First-principles data

amorphous germanium-arsenic-selenium (23 at.% Ge, 35 at.% As and 42 at.% Se) was studied in r²SCAN with HSE06's shift (remark: a learned potential made the glass), where its refractive index n at λ = 1550 nm equals 3.094.
monoclinic plutonium(IV) selenite (P21/c) was studied in r2SCAN meta-GGA, where its modulus of elasticity in shear equals 27.4 GPa, its tensile modulus equals 68.7 GPa, its Poisson's ratio equals 0.25, its mass per unit volume equals 6.27 g/cc, its K equals 40.2 GPa and its A^U equals 1.4.